{"compound": "1T-hafnium diselenide", "space_group": "P-3m1", "system": "electron transport", "method": "r²SCAN + SOC", "remark": "The undoped crystal's own electrons and holes change the coefficient by 10 μV/K or more up to 10¹⁸ per cm³ at 600 K and up to 10¹⁹ at 900 K, and the second set's often at heavier doping and lower temperature too. Those values hang on the gap, and on giving electrons and holes the same relaxation time. r2SCAN usually makes a gap too narrow. HSE06 gives these bands a gap of 0.96 eV", "(PF/τ)_max (300 K, abs(S) ≥ 100 μV/K) [×10¹⁰ W/(m K² s)]": 25}